- MgAu₆Zn₆ (P6/mmm): r2SCAN real part of the relative permittivity at 633 nm -23, imaginary part of the dielectric constant at a wavelength of 633 nm 23
- ZrPdGa₂ (P4/mmm): r2SCAN real part of the relative permittivity at 633 nm -0.82, imaginary part of the dielectric constant at a wavelength of 633 nm 16
- Ta₅Al₃C (P6₃/mcm): r2SCAN real part of the relative permittivity at 633 nm 5.2, imaginary part of the dielectric constant at a wavelength of 633 nm 24
- La5Co2B6 (R-3m): r2SCAN real part of the relative permittivity at 633 nm 7.6, imaginary part of the dielectric constant at a wavelength of 633 nm 31
- LaPtSn₂ (Cmcm): r2SCAN real part of the relative permittivity at 633 nm 5.5, imaginary part of the dielectric constant at a wavelength of 633 nm 18
- TiTa₂C₂ (C2/c): r2SCAN real part of the relative permittivity at 633 nm 4.3, imaginary part of the dielectric constant at a wavelength of 633 nm 20
- YMg2Au4Al (R-3m): r2SCAN real part of the relative permittivity at 633 nm -13, imaginary part of the dielectric constant at a wavelength of 633 nm 19
- SrAu₃In₄ (P4/mmm): r2SCAN real part of the relative permittivity at 633 nm -7.0, imaginary part of the dielectric constant at a wavelength of 633 nm 18
- Ta₁₂P₇ (P6̄): r2SCAN real part of the relative permittivity at 633 nm -0.07, imaginary part of the dielectric constant at a wavelength of 633 nm 29
- Mn7AuN2 (P4/mmm): r2SCAN real part of the relative permittivity at 633 nm 6.2, imaginary part of the dielectric constant at a wavelength of 633 nm 16
- Mg2SnN (R-3m): r2SCAN real part of the relative permittivity at 633 nm -7.3, imaginary part of the dielectric constant at a wavelength of 633 nm 6.9
- Mn5Si3-type Ti₅Si₃: r2SCAN real part of the relative permittivity at 633 nm -0.46, imaginary part of the dielectric constant at a wavelength of 633 nm 25